Simulation summary

formula; space group; functional; remark; result
hexagonal BaCuSb; P63/mmc; SOGGA; -; "C44 32.64 GPa; ν (Hill average) 0.243; isotropic aggregate VP 3.845 km s⁻¹; vt (polycrystal) 2.241 km s⁻¹; elastic-constant Debye temperature TD 244.7 K"
L21 Ni2ZrIn; -; r2SCAN; -; bulk resistivity at room temperature 45.0 uOhm cm
cubic Ti3AlC (100)/orthorhombic BaCu2Se2 (100) interface; -; r2SCAN+rVV10; this method failed a lab check: work of separation; ideal work of separation (W_sep) 2.51 J m⁻²
hexagonal SrO; P63/mmc; r2SCAN; -; "mean Sr on-site force constant 125 N/m; mean O on-site force constant 91 N/m"